crystal & symmetry & theory & result \\
\hline
Ag7ZnAl4 & C2/m & r²SCAN & energy above hull (E_hull) 31 meV/atom; cohesive energy 3.01 eV/atom; DOS at the Fermi level 0.21 per eV per atom; unenhanced Sommerfeld coefficient γ 6.1 mJ/(mol K²); mass density 7.93 g/cm^3 \\
magnesium palladium oxide Mg2PdO4 & Cmmm & r²SCAN & vib. entropy (50 K) 2.8 J/(mol K); vib. entropy (100 K) 16.1 J/(mol K); vib. entropy (200 K) 59.5 J/(mol K); vib. entropy (298 K) 103.6 J/(mol K); vib. entropy (600 K) 206.5 J/(mol K); vib. entropy (1000 K) 291.2 J/(mol K) \\
Ca-Mg-Ag compound Ca4MgAg & P4/mmm & r²SCAN & energy above hull (E_hull) 38 meV/atom; cohesive energy 2.27 eV/atom; DOS at the Fermi level 0.91 per eV per atom; unenhanced Sommerfeld coefficient γ 12.90 mJ/(mol K²); mass density 2.46 g/cm^3 \\
FeSi5 & I4/mcm & PBEsol+DMFT & Sommerfeld parameter γ 4.428 mJ/(mol K²) \\
barium nickel iridium silicide Ba2NiIrSi2 & P-4m2 & r²SCAN+rVV10 & cohesive energy 5.08 eV/atom; DOS at the Fermi level 0.44 per eV per atom; unenhanced Sommerfeld coefficient γ 6.18 mJ/(mol K²); mass density 6.03 g/cm^3; ΔE_f with SOC -0.644 eV/atom \\
zirconium titanium silicide ZrTiSi2 & P2_1/m & r²SCAN & energy above hull (E_hull) 38 meV/atom; cohesive energy 5.78 eV/atom; DOS at the Fermi level 0.24 per eV per atom; unenhanced Sommerfeld coefficient γ 2.28 mJ/(mol K²); mass density 4.98 g/cm^3 \\
Ba1 Mn2 O14 Si4 Sr2 & C2 & r²SCAN+U & heat capacity at 50 K and constant volume 60 J/(mol K); heat capacity at 100 K and constant volume 163 J/(mol K); heat capacity at 200 K and constant volume 310 J/(mol K); heat capacity at 298 K and constant volume 398 J/(mol K); heat capacity at 600 K and constant volume 511 J/(mol K); heat capacity at 1000 K and constant volume 547 J/(mol K) \\
SrNi4Ga8 & I4/mmm & r²SCAN & energy above hull (E_hull) 114 meV/atom; cohesive energy 3.67 eV/atom; DOS at the Fermi level 0.33 per eV per atom; unenhanced Sommerfeld coefficient γ 10.0 mJ/(mol K²); mass density 7.68 g/cm^3 \\